First-principles data

orthorhombic NaY(BH$_{4}$)$_{4}$ (No. 63) | HSE | calculated lowest direct bandgap: 7.05 eV | bandgap calculated with spin–orbit coupling (SOC): 7.05 eV
Zn6S3Se2Te (R3m) | GGA-PBEsol | average volume per atom: 22 Å³/atom
BaSrFeO4 (Cmcm) | HSE | largest unsigned sphere-projected magnetic moment among iron sites: 3.52 μB
tetragonal HoCuSb$_{2}$ (No. 129) | r²SCAN | root mean square electron velocity on the Fermi surface: 0.87 ×10⁶ m/s | ω$_{log}$: 9.3 meV | ħω̄_2: 12 meV | λ⟨(ħω)²⟩: 62 meV² | median phonon energy weighted by α²F(ω)/ω: 11 meV | high-energy cut-off of the phonon spectrum: 22 meV
hexagonal Sc$_{3}$Tc (No. 194) | r2SCAN+rVV10 | total magnetic moment per atom: 0.0 Bohr magnetons per atom
rhombohedral BeTe (No. 166) | r2SCAN+rVV10 | isochoric specific heat capacity (298 K): 0.311 kJ/(kg K)
BaSe3 (P-421m), I on Se's site, site 4e at 0.19 0.69 0.48, in the growth that favours it most | r2SCAN+rVV10 with HSE06 band edges | formation energy with the Fermi level at midgap: 1.52 eV
LaIr5 (P6/mmm), (0001) surface, ending in 3 Ir over LaIr2 | r²SCAN | work function: 5.4 eV